r2SCAN gives AuBa3Pt (space group #65) a VLT (10 nm film) of 62 %, a spectral width of the indefinite-permittivity range of 0.00 eV and an interband ε2 averaged over 800–2500 nm of 26.
r2SCAN predicts that ordered RuGa0.75Al0.25 (space group #47) has a VLT (10 nm film) of 55 %, a spectral width of the indefinite-permittivity range of 0.00 eV and an interband ε2 averaged over 800–2500 nm of 9.3.
r2SCAN predicts that Ag2Ca6Ga (space group #69) has a VLT (10 nm film) of 59 %, a spectral width of the indefinite-permittivity range of 0.00 eV and an interband ε2 averaged over 800–2500 nm of 35.
r2SCAN predicts that CuMgSi (space group #129) has a VLT (10 nm film) of 58 %, a spectral width of the indefinite-permittivity range of 0.00 eV and an interband ε2 averaged over 800–2500 nm of 18.
r2SCAN gives Hf5N6Sc (space group #12) a VLT (10 nm film) of 69 %, a spectral width of the indefinite-permittivity range of 0.00 eV and an interband ε2 averaged over 800–2500 nm of 11.
r2SCAN predicts that Hf2N4TaZr (space group #10) has a VLT (10 nm film) of 43 %, a spectral width of the indefinite-permittivity range of 0.00 eV and an interband ε2 averaged over 800–2500 nm of 35.
r2SCAN gives CSe2Y3 (space group #71) a VLT (10 nm film) of 55 %, a spectral width of the indefinite-permittivity range of 0.23 eV and an interband ε2 averaged over 800–2500 nm of 1.7.
r2SCAN predicts that MgS4Sc3 (space group #139) has a VLT (10 nm film) of 81 %, a spectral width of the indefinite-permittivity range of 0.32 eV and an interband ε2 averaged over 800–2500 nm of 16.